formula	space group	case	theory	calculated min. direct gap [eV]
tetragonal perovskite O₃SrZr	-	-	TPSSh	4.762
LuOH	R-3m	-	RS-DDH	5.290
BaAgAuSe2	Cmme	-	HSE	1.572
BiO₆SbSr₂	R3̄, No. 148	at 2 GPa	r²SCAN	3.466
CaLaAgTe3	P21/m	(010) surface, 8.7 Å film	HISS+SOC	1.825
CGa₂O	P4̄m2, No. 115	-	r²SCAN	1.270
Ga3AlP2Sb2	R3m	-	HSE	0.309
Al₃GaO₈Zn₂	R3̄m, No. 166	+2.4% biaxial strain in the (0001) plane	HSE	5.133